## zirconium silicon sulfide (P4/nmm)
SCAN results
orientation-averaged shear modulus G: 96.0 GPa
Young's modulus of a randomly oriented polycrystal: 233 GPa
polycrystalline Poisson's ratio ν: 0.215
elastic stiffness c11: 278 GPa
elastic stiffness c12: 72.2 GPa
elastic stiffness c13: 82.0 GPa

## ScNbIr2Sb2 (Pmn2_1)
DFT (r2SCAN) results
remark: signs depend on the cell's orientation
linear EO (Pockels) coefficient r33: 0.58 pm/V
linear EO (Pockels) coefficient r13: 0.51 pm/V
linear EO (Pockels) coefficient r51: 0.34 pm/V
linear EO (Pockels) coefficient r42: -0.17 pm/V
linear EO (Pockels) coefficient r23: -0.15 pm/V

## Mn6As2Te3 (Cmme)
r2SCAN+rVV10 results
G: 20 GPa
Young modulus: 49 GPa

## Sr3Fe2TeO9 (P-3c1)
r2SCAN+U and HSE06 results
remark: has imaginary modes
total (electronic + ionic) dielectric constant: 23

## Cs2TlP7 (Cc), (31-1) surface
r2SCAN+rVV10 results
surface energy γ: 0.3 J m-2

## HgF2 (Fm-3m), (110) surface, ending in HgF2 over HgF2
DFT (r2SCAN) results
surface energy γ: 0.5 J m-2

## NaCaP(2 1 0) (P4/nmm)
DFT (r2SCAN) results
surface energy γ: 0.6 J m-2

## K2TbDySe4 (P2/m)
r2SCAN+rVV10 shifted to the HSE06 gap results
remark: 4f levels left out
calculated absorption onset energy minus bandgap: 0.77 eV
absorption threshold for vertical transitions at α = 10 μm⁻¹: 3.57 eV
absorption coefficient at 589 nm from direct transitions: 0.00 per μm
maximum theoretical PV efficiency for a 0.5-micrometer-thick absorber (direct absorption only): 1.1 %

## HoY4N5 (I4/mmm)
hybrid DFT (HSE06) results
remark: 4f levels left out
calculated bandgap energy: 1.1 eV

## CsMnUTe3 (Cmcm)
r2SCAN+rVV10 results
Mn-projected spin moment magnitude from a calculation with spin-orbit coupling: 4.23 Bohr magnetons
U-projected spin moment magnitude from a calculation with spin-orbit coupling: 2.45 Bohr magnetons
total spin moment (SOC included): 2.10 μB per formula unit

## VCoNiPt (Pmmm)
DFT (r2SCAN) results
bare plasma frequency ω_pl: 4.17 eV
root-mean-square Fermi velocity: 3.44 ×10⁵ m/s
bulk resistivity × electron mean free path: 11.0 ×10⁻¹⁶ Ω m²
lowest Drude plasma frequency: 4.00 eV
highest plasma frequency ω_p in any direction: 4.27 eV
resistivity–mean free path product along the best axis: 10.3 ×10⁻¹⁶ Ω m²

## CaMgAu2Si (I-4m2)
r2SCAN+SOC results
remark: doubtful: it includes the strain energy of another functional's geometry
formation energy from the elements: -0.6 eV atom⁻¹

## Sc2Zn2Ga3 (Cmcm)
DFT (r2SCAN) results
bare plasma frequency ω_pl: 3.13 eV
root-mean-square Fermi velocity: 4.46 ×10⁵ m/s
bulk resistivity × electron mean free path: 24.9 ×10⁻¹⁶ Ω m²
lowest Drude plasma frequency: 2.43 eV
highest plasma frequency ω_p in any direction: 4.14 eV
resistivity–mean free path product along the best axis: 15.0 ×10⁻¹⁶ Ω m²

## CuCrIrO6 (Cc)
r2SCAN+U results
copper electric field gradient (V_zz): -17.8 ×10²¹ V/m²
electric field gradient asymmetry η at the copper nucleus: 0.27
magnitude of the Cu quadrupole coupling constant: 94.7 MHz
highest Cu NQR frequency: 47.9 MHz
chromium electric field gradient (V_zz): -4.40 ×10²¹ V/m²
electric field gradient asymmetry η at the chromium nucleus: 0.28

## La2OsRu2Ni (C2/m)
MACE-MPA-0 (machine-learned potential) results
lowest Γ-point phonon frequency excluding acoustic modes (imaginary reported as negative): 54.39 cm⁻¹

## InSbO4 (Cmmm)
hybrid DFT (HSE06) results
calculated direct gap E_g^dir: 2.49 eV
calculated band gap in the presence of spin-orbit coupling: 2.50 eV
calculated spin-orbit-corrected direct band-gap energy: 2.50 eV